First-principles data

IrSbS4 (C2/m) by r2SCAN+SOC (remark: The undoped crystal's own electrons and holes change the coefficient by 10 μV/K or more up to 10¹⁸ per cm³ at 900 K, and the second set's often at heavier doping and lower temperature too. Those values hang on the gap, and on giving electrons and holes the same relaxation time. r2SCAN usually makes a gap too narrow. HSE06 gives these bands a gap of 1.78 eV) → undoped Seebeck coefficient with scattering by density of states (600 K) -786 μV/K, undoped Seebeck coefficient with scattering by density of states (900 K) -400 μV/K
ZnHgS2 (I-42d) by HSE06+SOC → undoped Seebeck coefficient with scattering by density of states (900 K) -893 μV/K